First-principles data

Sc4Ir3Ag(11-20) surface [R-3m, no. 166], 11.4 Å thick film | vdW-DF3-opt2 | D(E) averaged from about 0.2 eV below to about 0.2 eV above E_F 0.561 states/eV per atom